DFT results

We ran r²SCAN on SrPtGe [P-6m2, No. 187] and found that its states at the Fermi level per eV per atom of its element (Sr 4d) is 0.40, its states at the Fermi level per eV per atom of its element (Pt 5d) is 0.48, its states at the Fermi level per eV per atom of its element (Ge 4s) is 0.042 and its states at the Fermi level per eV per atom of its element (Ge 4p) is 1.06.

We ran HSE06 + spin-orbit coupling on Mo2Te3Se [P3m1, No. 156] and found that its undoped Seebeck coefficient (a, 600 K) is -221 μV/K, its undoped Seebeck coefficient (a, 900 K) is -139 μV/K, its undoped Seebeck coefficient (c, 600 K) is -904 μV/K and its undoped Seebeck coefficient (c, 900 K) is -725 μV/K.

We ran r²SCAN on K4HfO4 [P-1] and found that its nearest neighbours (Hf–O) is 1.96 Å and its nearest neighbours (K–O) is 2.63 Å.

We ran r2SCAN+rVV10 on Ti2SbS6 [C2/m, No. 12] and found that its width of hyperbolic range is 0.10 eV and its mean interband ε2 from 800 to 2500 nm is 9.0.